DFT results

Formula	Symmetry	Method	Remark	Formation energy per atom [eV per atom]
Li3Mn2TiS6	C2/m	r2SCAN	-	-1.33
orthorhombic CTaV₂	Cmcm	WC	doubtful: it includes the strain energy of another functional's geometry	-0.44
PtSn5Se4	I4/mmm	r²SCAN+rVV10	-	-0.40
Ba3Te2O9	P63/mmc	r2SCAN	-	-2.16
Hg4MnSe4Te	I-4	r2SCAN	-	-0.37
AgCl₆Cs₂In double perovskite	Fm3̄m	B3LYP	-	-1.56
rhombohedral Cl₆Na₂SnSr	R3	PBEsol	-	-1.81
rhombohedral FeMo₄Ta₅	R3̄m	r2SCAN	-	-0.14
tetragonal CaH₄KRb	I4mm	r2SCAN	-	-0.43
triclinic CoIn₂La₆Rh	P1̄	r2SCAN	-	-0.43
tetragonal BCd₂CuSe₄	I4̄	HSE06	-	-0.46
Li3Ge	Fm-3m	HSE06	doubtful: it includes the strain energy of another functional's geometry	-0.32
Na2AcNpO6	P21/c	r2SCAN	-	-2.76
orthorhombic Ca₂Ge₃Zn	Pmm2	r2SCAN	-	-0.53
KSrTiBr6	Cc	r²SCAN+U+rVV10	-	-1.86
Ba14Sn3As12	R3	r²SCAN+rVV10	-	-1.26